DFT results

PbIBr2 in C2/m by r2SCAN+rVV10 => electron effective mass me* at 12° to [10−1] 1.7 m_e, me* along b 7.9 m_e, me* at 29° from the ab-plane normal 31 m_e
Sr5Ca3Mn3Ti5O24 in P1, triclinic by r2SCAN+U => distance to the convex hull 21 meV per atom, ρ_calc 4.94 g/cm^3
GaTe in R3m, rhombohedral by HSE06 + spin-orbit coupling => undoped conductivity σ divided by scattering time τ at 600 K 0.0010 ×10¹⁸ per Ω m s, undoped conductivity σ divided by scattering time τ at 900 K 0.030 ×10¹⁸ per Ω m s
Cm2SCl4 in C2/c, monoclinic by DFT-r2SCAN => DOS effective mass md* of the conduction band 31 m_e, effective density of states for electrons at T = 300 K 4.4e+21 cm⁻³, energy difference from the first conduction band to the next with the same spin 0.00 eV, mh* 3.9 m_e, m*_DOS,h 5.7 m_e, effective valence band density of states (300 K) 3.4e+20 cm⁻³